Simulation summary

Formula & Symmetry & Case & Theory & Remark & E(0/-1) - E$_{VBM}$ [eV] & E$_{CBM}$ - E(0/-1) [eV] \\
\hline
GaAlO$_3$ & R32 & N$_{O}$ defect, at (0.71, 0, 0.5) on a 9e lattice site & r²SCAN with HSE06 band edges & further charges may be stable & 2.61 & 3.41 \\